First-principles data

TiNb2C2 (#15); r²SCAN; unit cell volume (20 atoms): 257.6 Å³
MgGeN2 (#122); GGA-PBEsol; unit cell volume (Z = 4): 188.1 Å³
Cd2GeSiO6 (#14); MACE-MPA-0 (machine-learned potential); conventional cell volume: 202.5 Å³; number of formula units Z: 2; volume per atom: 10.12 Å³
Hf4CuSi4 (#12); r²SCAN; cell volume V: 293.2 Å³; number of formula units Z: 2
Pb6SiO8 (#216); r²SCAN; volume of the unit cell: 1206 Å³; number of atoms in the cell: 60; volume per atom: 20.11 Å³
MnZn6CoN2 (#139); PET-OMat-S (machine-learned potential); unit-cell volume (20 atoms): 262.6 Å³; volume per atom: 13.13 Å³
Zr5GeSb3 (P63/mcm); r²SCAN; unit cell volume (18 atoms): 382.0 Å³
Ga6P5As (#156); GFN1-xTB (tight binding); unit-cell volume: 272.8 Å³; number of formula units Z: 1; volume per atom: 22.73 Å³